Simulation summary

r2SCAN gives hexagonal Mg₂RhTe₃ (P6₃/mmc, #194) a conventional cell volume of 291.7 Å³ and a number of formula units Z of 2. PBEsol gives tetragonal CaFeAuSi₂ (I4̄m2, #119) (remark: not the ground state) a unit-cell volume (10 atoms) of 167.1 Å³. r2SCAN+D3(BJ) predicts that monoclinic tetraiodomethane (C2/c, #15) has a cell volume (20 atoms) of 770.7 Å³. PBEsol predicts that Heusler FeCo₂Ge has a conventional cell volume (Z = 4) of 180.2 Å³.